## 4H-Ag, -1% equibiaxial strain in (0001)
r2SCAN results
strain normal to the (0001) plane: 0.815 %

## CdGa4Sb4Se (R3m, No. 160), -0.8% equibiaxial strain in (0001)
HSE06 results
strain normal to the (0001) plane: 0.395 %

## Ni2Au3CuSn6 (P-31m, No. 162), +0.5% equibiaxial strain in (0001)
r2SCAN results
strain normal to the (0001) plane: -0.436 %

## ZrNb3Se8 (R-3m, No. 166), +2.4% equibiaxial strain in (0001)
r2SCAN+rVV10 results
strain normal to the (0001) plane: -1.168 %

## MnTeS2 (R-3m, No. 166), -2% equibiaxial strain in (0001)
PBEsol results
strain normal to the (0001) plane: 1.230 %

## SiP (R-3m, No. 166), -2% equibiaxial strain in (0001)
r2SCAN+D3(BJ) results
strain normal to the (0001) plane: 0.897 %